Simulation summary

## titanium tin carbide MAX phase
the Boltzmann equation for a metal (r2SCAN, scaled by Ziman's formula, with PBEsol's spin-orbit correction) results
phonon-limited resistivity at 77 K from the Ziman formula (r2SCAN, including any spin-orbit correction): 1.43 micro-ohm cm

## SnCa2Ge2 in P4/mbm, no. 127
the Boltzmann equation for a metal (r2SCAN, scaled by Ziman's formula, with PBEsol's spin-orbit correction) results
phonon-limited resistivity at 77 K from the Ziman formula (r2SCAN, including any spin-orbit correction): 7.88 micro-ohm cm

## HfZrSi2 in Amm2, spin-orbit: if heavy
the Boltzmann equation for a metal (r2SCAN, scaled by Ziman's formula, with PBEsol's spin-orbit correction) results
phonon-limited resistivity at 77 K from the Ziman formula (r2SCAN, including any spin-orbit correction): 1.56 micro-ohm cm